First-principles data

Formula	Space group	Functional	Result
SrSnI4	C2/m	r2SCAN+rVV10	cell volume (12 atoms) 516.1 Å³; volume per atom 43.01 Å³
Al2TeS4	C2/m	BEEF-vdW	unit cell volume (Z = 2) 364.1 Å³
Bi2 O2 Se1	I4/mmm	DFT-r2SCAN	cell volume (10 atoms) 186.1 Å³
ordered CdSn0.5Ge0.5P2	P1	PET-OMat-S+D3(BJ) (machine-learned potential)	unit cell volume 381.5 Å³; number of atoms in the cell 16; volume per atom 23.84 Å³
Cs3 Sb3 Sn1	Cm	PET-MAD-S 1.6 (machine-learned potential)	volume of the unit cell 631.0 Å³; number of atoms in the cell 14; volume per atom 45.07 Å³
Zr4Ta3N7	C2/m	PET-MAD-S 1.6 (machine-learned potential)	unit cell volume (28 atoms) 322.0 Å³
Ge1 I2 Y2	R-3m	HSE06+D3	cell volume V (hexagonal axes) 462.1 Å³; number of atoms in the cell 15; volume per atom 30.81 Å³
As1 Au2 Cu1 Te4	I-42m	MACE-MPA-0 (machine-learned potential)	unit-cell volume (16 atoms) 485.4 Å³
alpha-SnO	P4/nmm	AM05	conventional cell volume (4 atoms) 70.48 Å³
Au1 Cl6 Cs2 Cu1	I4/mmm	DFT-r2SCAN	unit cell volume (Z = 2) 565.6 Å³
tetragonal BaMoO4	-	DFT-r2SCAN	cell volume 401.9 Å³; number of formula units Z 4
PbCd3Se2Te2	Cm	DFT (LDA)	volume of the unit cell (Z = 2) 487.7 Å³